DFT results

With r2SCAN, with independent particles, we obtain for hcp ruthenium (P63/mmc, hexagonal) a 193 nm k value of the film of 2.73, a film refractive index at 193 nm of 0.75 and an absorber thickness for OD = 3 at λ = 193 nm of 41 nm.